Simulation summary

When La2Zn4Ga3Ge (P-4m2) is calculated with DFT (r2SCAN), the Poisson's coefficient ν is 0.29, the mass density is 6.97 g/cm3 and the bulk modulus under hydrostatic loading is 78.6 GPa.